{"formula": "indium gallium telluride InGaTe₃", "sg": "C2, #5", "case": "(100) slab, 12.8 Å thick", "xc": "HSE06 hybrid DFT", "computed energy gap [eV]": 0.74}
{"formula": "scandium chloride Sc₇Cl₁₂", "sg": "R3, #146", "xc": "HSE06 hybrid DFT", "largest unsigned sphere-projected magnetic moment among scandium sites [μ_B]": 0.51}
{"formula": "scandium gallium aluminum arsenide Sc₃Ga₄AlAs₈", "sg": "Pm, #6", "xc": "HSE06 hybrid DFT", "computed energy gap [eV]": 1.44}
{"formula": "Cu-Ir-Zn compound Cu₂IrZn", "sg": "P4/mmm, #123", "xc": "r2SCAN meta-GGA", "softest optical mode frequency at q = 0 (negative if unstable) [cm⁻¹]": 138.1}
{"formula": "BaNiO₃ (barium nickelate)", "sg": "P6₃mc, #186", "case": "ε_biax = +1% in the (0001) plane", "xc": "r2SCAN meta-GGA", "remark": "doubtful", "softest optical mode frequency at q = 0 (negative if unstable) [cm⁻¹]": 27.23, "mean clamped-ion dielectric constant": 5.484, "static refractive index n(0) averaged over directions": 2.342}
{"formula": "Bi2MgO4", "sg": "C2/m", "xc": "HSE06 hybrid DFT", "computed energy gap [eV]": 3.23}
{"formula": "Ta-Nb-Co compound Ta₂NbCo₉", "sg": "R3̄m, #166", "xc": "r2SCAN meta-GGA", "number of 5d electrons per tantalum atom in filled states": 4.1, "DOS-weighted average of E − EF over occupied Ta 5d states [eV]": -3.15, "number of 4d electrons per niobium atom in filled states": 4.4, "DOS-weighted average of E − EF over occupied Nb 4d states [eV]": -3.10, "number of 3d electrons per cobalt atom in filled states": 7.9, "DOS-weighted average of E − EF over occupied Co 3d states [eV]": -1.97}
{"formula": "Y₂GeSb", "sg": "Cmcm, #63", "xc": "r2SCAN+rVV10", "⟨ε2^inter⟩ (800–2500 nm)": 19}
{"formula": "LiSi₂BO₆", "sg": "Ibam, #72", "xc": "r2SCAN meta-GGA", "CBM effective mass [m_0]": 0.58}
{"formula": "CsTiSe₂S", "sg": "P1̄, #2", "xc": "r2SCAN+rVV10", "ΔE_hull [meV per atom]": 4, "E_coh [eV/atom]": 4.22, "mass density [g cm⁻³]": 4.08}
{"formula": "GaMo₄Te₄Se₄", "sg": "F4̄3m, #216", "case": "(111) slab, Ga termination above Se, from the bulk band edges", "xc": "r2SCAN meta-GGA", "E_vac − E_CBM [eV]": 5.11}
{"formula": "La-Co-Ga compound La₂CoGa₈", "sg": "P4/mmm, #123", "case": "-1% [100] uniaxial strain", "xc": "DFT (PBEsol)", "N(E) within ~0.4 eV of EF [states/eV per atom]": 0.404, "total energy per atom referenced to zero strain [meV per atom]": 0.879, "σ_uniaxial (tensile > 0) [GPa]": -1.483}